Computed values

* anti-CdI2-type Ti2O (P-3m1): r2SCAN unit cell volume (3 atoms) 36.48 Å³
* Mo3Pt (P2/m): HSE06 unit cell volume 61.18 Å³, number of atoms in the cell 4, volume per atom 15.29 Å³
* Zn3Rh3O8 (R-3m): r2SCAN unit cell volume (hexagonal axes, 42 atoms) 459.5 Å³
* La5Ge3 (P63/mcm): PBEsol unit cell volume (Z = 2) 466.1 Å³, volume per atom 29.13 Å³
* Cs2CaI4 (I4/mmm): PET-MAD-S 1.6 (machine-learned potential) unit cell volume 725.0 Å³, number of formula units Z 2
* TaAl5 (P6322): CHGNet 0.3.0 (machine-learned potential) unit cell volume (12 atoms) 193.9 Å³, volume per atom 16.16 Å³
* goslarite (ZnSO4·7H2O): vdW-DF2 unit cell volume 1014 Å³, number of formula units Z 4
* La2S3 (Fddd): PET-OMat-S (machine-learned potential) unit cell volume 2551 Å³, number of formula units Z 16, volume per atom 31.89 Å³